At the HSEsol level, ScTiP [P4/nmm] shows a unit cell volume (Z = 2) of 96.65 Å³.
According to HSE06+D3, Y5Pb3 [P63/mcm] has a unit cell volume (16 atoms) of 443.0 Å³.
At the r2SCAN level, ScRuSb [Pnma] shows a unit cell volume of 229.7 Å³ and a number of atoms in the cell of 12.
According to r²SCAN+U, Ni2Mn3F10 [C2/m] has a unit cell volume (30 atoms) of 366.6 Å³.
At the r2SCAN level, SmBiV2O8 [I-4m2] shows a unit cell volume (72 atoms) of 1021 Å³ and a volume per atom of 14.18 Å³.
According to r2SCAN, Y7AlS5 [Cmcm] has a unit cell volume of 1189 Å³ and a number of atoms in the cell of 52.
At the r2SCAN level, ZnIn2Te4 [I-4] shows a unit cell volume (Z = 2) of 480.9 Å³ and a volume per atom of 34.35 Å³.
At the r2SCAN level, KOCN [R3m] shows a unit cell volume (hexagonal axes, Z = 3) of 237.7 Å³.